DFT results

At the r²SCAN level, La₆AgIn₃ in P2₁/m shows a states at the Fermi level per eV per atom of its element (La 5d) of 1.01, a states at the Fermi level per eV per atom of its element (La 4f) of 0.10, a states at the Fermi level per eV per atom of its element (Ag 4d) of 0.091, a states at the Fermi level per eV per atom of its element (In 5s) of 0.027 and a states at the Fermi level per eV per atom of its element (In 5p) of 0.37.
At the r2SCAN+rVV10 level, C₂₂H₃₀N₂O₁₂ in P-1 shows an electron density of states mass of 6.4 m_e, an effective density of conduction states at 300 K of 4e+20 per cm³, a distance to the next conduction band of 0.24 eV, a hole mass of 43 m_e, a hole density of states mass of 17 m_e and an effective density of valence states at 300 K of 1.8e+21 per cm³.
At the r²SCAN level, VRuPtAu in Pmmm (+3% biaxial strain in the (100) plane, other dimensions held) (remark: doubtful; without LO-TO splitting) shows a top optical phonon of 181 cm-1.
At the r²SCAN level, Na3PaO4 in Cmmm shows an electron mass (along c) of 3.1 m_e.